Task: estimate the PBEsol+SOC result for MoCu3Co2 intermetallic [P-6m2, no. 187] (in the MoRu3Co2 lattice).
Answer: density of states within about 0.2 eV of the Fermi level 1.021 states/eV per atom, largest spin moment on one atom 1.713 μB and largest orbital moment on one atom, in size 0.097 μB

Task: estimate the PBEsol result for YAg2Zn2 intermetallic [I4/mmm, no. 139] (under biaxial strain of +1.2% in the (110) plane).
Answer: density of states within about 0.2 eV of the Fermi level 0.535 states/eV per atom, energy relative to the unstrained cell 2.699 meV/atom and mean in-plane stress, positive in tension 1.942 GPa

Q: What does WC give for hexagonal Cr2N (+3% strain along [1-100], no Poisson relaxation)?
A: The density of states within about 0.2 eV of the Fermi level is 1.045 states/eV per atom.

Task: estimate the LAK result for calcium cobalt germanide (CaCoGe) [P4/nmm, no. 129] (at 6 GPa).
Answer: density of states within about 0.2 eV of the Fermi level 0.490 states/eV per atom